Simulation summary

Within DFT-r2SCAN, tetragonal LaRuPN in P4/nmm is found to have a La 5d electron count per atom (filled states) of 1.7, an occupied La 5d band center relative to the Fermi level of -3.51 eV, a La 4f electron count per atom (filled states) of 0.2, an occupied La 4f band center relative to the Fermi level of -2.65 eV, a Ru 4d electron count per atom (filled states) of 7.5 and an occupied Ru 4d band center relative to the Fermi level of -3.11 eV. Within r2SCAN with HSE06 band edges, Li on Sr's site in Sr4AlNbO8 in P21/c (site 4e at 0.21 0.22 0.55) (remark: further charges may be stable) is found to have a number of unpaired electrons in the 0 charge state of 1 and a number of unpaired electrons in the -1 charge state of 0.00. Within r2SCAN+rVV10, Rb3La2PuTe6 in C2/m is found to have a volume per atom of 39.8 Å³/atom. Interstitial S in 1T-HfS2 in P-3m1 was studied in r2SCAN+rVV10 with HSE06 band edges, where its E<sub>ZPL</sub> (electron capture, initial charge +1) equals 1.69 eV, its d<sub>FC</sub> (electron capture, initial charge state +1) equals 1.01 eV, its PL peak position for radiative electron capture by the +1 charge state equals 0.68 eV and its full width at half maximum of the emission band at 300 K for electron capture at charge +1 equals 0.54 eV. a (11-20)-oriented rhombohedral Y<sub>2</sub>Ga<sub>2</sub>Se surface in R-3m (film 6.1 angstroms in thickness) was studied in rSCAN, where its calculated band gap E<sub>g</sub> equals 0.00 eV. cubic Li<sub>2</sub>S (temperature: 300, grain: 20) was studied in DFT-HSE06, where its component of the lattice thermal conductivity tensor along c at 300 K (DFT-HSE06, BTE) equals 13.09 W/m·K. monoclinic CsHTe in P2<sub>1</sub>/m was studied in DFT-PBEsol, where its formation enthalpy equals -0.54 eV atom⁻¹. tetragonal ScPd<sub>2</sub>Pt<sub>5</sub> in I4/mmm was studied in DFT-r2SCAN, where its absolute value of eQV_zz/h at the palladium nucleus equals 12.6 MHz and its Pd NQR frequency ν<sub>NQR</sub> (highest line) equals 3.77 MHz. orthorhombic Sc<sub>10</sub>Sb<sub>3</sub>As<sub>5</sub>Te<sub>2</sub> in Amm2 was studied in MACE-MPA-0 (machine-learned potential), where its arithmetic mean of the Voigt and Reuss shear moduli equals 46.27 GPa, its Hill Young's modulus E<sub>H</sub> equals 113.7 GPa, its ν<sub>VRH</sub> equals 0.229, its longitudinal sound velocity v<sub>l</sub> (polycrystalline) equals 5.046 km s⁻¹, its polycrystalline shear wave velocity equals 2.994 km s⁻¹ and its Debye temperature from elastic constants equals 345.9 K. Within HISS, a (1 0 0)-oriented orthorhombic HfV<sub>2</sub>P surface in Cmcm (film 5.0 angstroms in thickness) is found to have a calculated band gap E<sub>g</sub> of 0.00 eV. Within DFT-r2SCAN, trigonal K<sub>3</sub>Tl(SeO<sub>4</sub>)<sub>2</sub> in P-3m1 is found to have a formation enthalpy of -1.35 eV atom⁻¹. The Si–Si complex (Si<sub>Sc</sub>–Si<sub>Sc</sub>) in cubic Sc<sub>2</sub>O<sub>3</sub> in Ia-3 was studied in DFT-HSE06 (remark: the host may rearrange around Si_Sc–Si_Sc(+4)), where its E(4+/3+) - E<sub>VBM</sub> equals 0.43 eV and its E<sub>CBM</sub> - E(4+/3+) equals 5.27 eV. monoclinic MgHg<sub>4</sub>Se<sub>2</sub>Te<sub>3</sub> in C2/m was studied in DFT-PBEsol, where its average DOS within approximately ±0.2 eV of the Fermi level equals 0.446 states/eV per atom. Within DFT-r2SCAN, tetragonal Y<sub>2</sub>AsSe in P4/mmm is found to have an ω<sub>p</sub> of 4.81 eV, a v<sub>F</sub>,rms of 8.30 ×10⁵ m/s, an electrical resistivity times electron MFP of 18.0 ×10⁻¹⁶ Ω m², a lowest plasma frequency ω<sub>p</sub> of 4.73 eV, an ω<sub>p</sub>,max of 4.95 eV and a resistivity scaling figure of merit ρλ for the best axis of 17.6 ×10⁻¹⁶ Ω m². tetragonal Hf<sub>3</sub>SiO<sub>8</sub> in I-42m was studied in DFT-r2SCAN (remark: signs depend on the cell's orientation), where its electronic term of the EO tensor element r<sub>41</sub> equals -0.55 pm/V and its electronic term of the EO tensor element r<sub>63</sub> equals -0.52 pm/V. Within r2SCAN+U, orthorhombic ErCrO<sub>3</sub> in Pnma (calculated at 300 K) is found to have a phonon thermal conductivity of 9.0 W/m·K, a phonon thermal conductivity of the isotopically pure crystal of 9.0 W/m·K, a κ<sub>L</sub> at 100 nm grain size of 4.9 W/m·K, a lattice thermal diffusivity of 3.1 mm²/s, a volumetric heat capacity at constant volume of 2.92 MJ/(m³ K) and a heat-capacity-weighted anharmonic linewidth (% of frequency) of 1.4.